DFT results

## trigonal Nb3VGa2C2 (P3m1)
r²SCAN results
V–C nearest-neighbor distance: 2.05 angstrom
Nb–C nearest-neighbor distance: 2.17 angstrom
V–Ga nearest-neighbor distance: 2.70 angstrom
Nb–Ga nearest-neighbor distance: 2.82 angstrom

## tetragonal HgAlTe2 (I4/mcm)
r2SCAN+rVV10 results
Al–Te nearest-neighbor distance: 2.63 angstrom
Hg–Te nearest-neighbor distance: 3.16 angstrom

## La2Ni4AlGe3 (P-4m2)
r²SCAN results
Ni–Ge nearest-neighbor distance: 2.41 angstrom
Ni–Al nearest-neighbor distance: 2.44 angstrom
La–Ni nearest-neighbor distance: 3.18 angstrom

## cubic Ca3Rh4Si4 (I-43m)
r²SCAN results
Rh–Si nearest-neighbor distance: 2.29 angstrom
Ca–Si nearest-neighbor distance: 3.03 angstrom

## Ca2Rh4ZnGa3 (P-4m2)
r²SCAN results
Rh–Ga nearest-neighbor distance: 2.45 angstrom
Rh–Zn nearest-neighbor distance: 2.47 angstrom
Ca–Rh nearest-neighbor distance: 3.19 angstrom

## hexagonal Sc3RhGa3Si2 (P-62m)
r²SCAN results
Ga–Si nearest-neighbor distance: 2.53 angstrom
Rh–Ga nearest-neighbor distance: 2.58 angstrom
Sc–Rh nearest-neighbor distance: 2.74 angstrom

## tetragonal Pd2Au2Zn (I4/mmm)
r²SCAN results
Pd–Zn nearest-neighbor distance: 2.59 angstrom
Pd–Au nearest-neighbor distance: 2.85 angstrom

## tetragonal LaRuIrSi2 (I-4m2)
r²SCAN results
Ir–Si nearest-neighbor distance: 2.39 angstrom
Ru–Si nearest-neighbor distance: 2.39 angstrom
La–Si nearest-neighbor distance: 3.26 angstrom

## monoclinic Pb2MgIrO6 (P2_1/c)
r²SCAN results
Ir–O nearest-neighbor distance: 1.92 angstrom
Mg–O nearest-neighbor distance: 2.08 angstrom
Pb–O nearest-neighbor distance: 2.52 angstrom

## Nb2CoRh (P4/mmm)
r²SCAN results
Nb–Co nearest-neighbor distance: 2.67 angstrom
Nb–Rh nearest-neighbor distance: 2.79 angstrom

## alpha-Zr2N2S
r²SCAN results
Zr–N nearest-neighbor distance: 2.14 angstrom
Zr–S nearest-neighbor distance: 2.83 angstrom

## hexagonal RbPdH3 (P6_3/mmc)
r²SCAN results
Pd–H nearest-neighbor distance: 1.80 angstrom
Rb–H nearest-neighbor distance: 3.03 angstrom

## orthorhombic Ba4AsCl5 (Immm)
r2SCAN+rVV10 results
Ba–Cl nearest-neighbor distance: 3.08 angstrom
Ba–As nearest-neighbor distance: 3.22 angstrom

## orthorhombic VWO4 (Cmmm)
r²SCAN results
W–O nearest-neighbor distance: 1.91 angstrom
V–O nearest-neighbor distance: 1.99 angstrom

## orthorhombic MgInGa6 (Pmm2)
r²SCAN results
dNN(Ga–Ga): 2.61 angstrom
Mg–Ga nearest-neighbor distance: 2.89 angstrom
In–Ga nearest-neighbor distance: 2.92 angstrom

## Ti4MoCo (Cmmm)
r²SCAN results
Ti–Mo nearest-neighbor distance: 2.63 angstrom
Ti–Co nearest-neighbor distance: 2.64 angstrom

## Cu2O3 (Ia-3)
r²SCAN results
Cu–O nearest-neighbor distance: 1.86 angstrom

## monoclinic RbCm2F8 (C2/m)
r²SCAN results
shortest Cm–F bond length: 2.29 angstrom
Rb–F nearest-neighbor distance: 2.88 angstrom

## triclinic Mg3FeCr8O16 (P1)
r2SCAN+U results
Mg–O nearest-neighbor distance: 1.96 angstrom
Cr–O nearest-neighbor distance: 1.99 angstrom
Fe–O nearest-neighbor distance: 1.99 angstrom

## orthorhombic RaBiO(BO3) (Pnma)
r²SCAN results
B–O nearest-neighbor distance: 1.38 angstrom
Bi–O nearest-neighbor distance: 2.00 angstrom
Ra–O nearest-neighbor distance: 2.80 angstrom

## tetragonal YIr2Si (I4_1/amd)
r²SCAN results
Ir–Si nearest-neighbor distance: 2.32 angstrom
Y–Ir nearest-neighbor distance: 3.04 angstrom

## effenbergerite (Han blue)
r²SCAN results
Si–O nearest-neighbor distance: 1.59 angstrom
Cu–O nearest-neighbor distance: 1.92 angstrom
Ba–O nearest-neighbor distance: 2.73 angstrom

## tetragonal CaAtF (P4/nmm)
r2SCAN+rVV10 results
Ca–F nearest-neighbor distance: 2.36 angstrom
Ca–At nearest-neighbor distance: 3.36 angstrom

## CaPdAl2 (Pnma)
r²SCAN results
Pd–Al nearest-neighbor distance: 2.54 angstrom
Ca–Pd nearest-neighbor distance: 2.91 angstrom

## trigonal CaZn2Bi2 (P-3m1)
r2SCAN+rVV10 results
Zn–Bi nearest-neighbor distance: 2.77 angstrom
Ca–Bi nearest-neighbor distance: 3.24 angstrom

## orthorhombic Pd6CuAl5 (Immm)
r²SCAN results
Pd–Al nearest-neighbor distance: 2.60 angstrom
Pd–Cu nearest-neighbor distance: 2.65 angstrom

## tetragonal Cu2Au2Sb (P4/mbm)
r²SCAN results
Cu–Au nearest-neighbor distance: 2.66 angstrom
Cu–Sb nearest-neighbor distance: 2.71 angstrom

## C15H10BF2NO (P-1)
r2SCAN+rVV10 results
C–H nearest-neighbor distance: 1.08 angstrom
C–O nearest-neighbor distance: 1.33 angstrom
C–N nearest-neighbor distance: 1.35 angstrom
dNN(C–C): 1.36 angstrom
B–F nearest-neighbor distance: 1.39 angstrom

## tetragonal Zr2MnGa8 (P4/mmm)
r²SCAN results
Mn–Ga nearest-neighbor distance: 2.46 angstrom
dNN(Ga–Ga): 2.73 angstrom
Zr–Ga nearest-neighbor distance: 2.87 angstrom

## tetragonal rubidium (I4/mmm)
r²SCAN results
dNN(Rb–Rb): 4.97 angstrom

## tetragonal ordered ZrFeIrGa0.5Al0.5 (P-4m2)
r²SCAN results
Ir–Al nearest-neighbor distance: 2.69 angstrom
Zr–Ir nearest-neighbor distance: 2.69 angstrom
Zr–Fe nearest-neighbor distance: 2.71 angstrom
Fe–Ga nearest-neighbor distance: 2.72 angstrom

## monoclinic Y8CoAg2 (Cm)
r²SCAN results
Y–Co nearest-neighbor distance: 2.51 angstrom
Y–Ag nearest-neighbor distance: 2.95 angstrom